First-principles data

| formula | symmetry | functional | twice the first moment of the Eliashberg function α²F(ω) in r2SCAN [meV²] | logarithmic moment ω_log of the Eliashberg spectral function at the r2SCAN level [meV] |
|---|---|---|---|---|
| ThCu₄Au | F-43m | r²SCAN | 74 | 12.2 |